r2SCAN+rVV10 gives Mg2CdBi2 in P21/m a unit cell volume of 277.5 Å³, a number of formula units Z of 2 and a volume per atom of 27.75 Å³.
r²SCAN predicts that Rb2Ti2O5 (rubidium dititanate) in Pbam has a unit cell volume of 266.2 Å³ and a number of atoms in the cell of 18.
PET-OMat-S (machine-learned potential) predicts that fluorite-type tin dioxide has a volume of the conventional unit cell (Z = 4) of 136.5 Å³.
BLYP predicts that Zn5S3Se2 in Cm has a volume of the unit cell of 463.3 Å³, a number of formula units Z of 2 and a volume per atom of 23.17 Å³.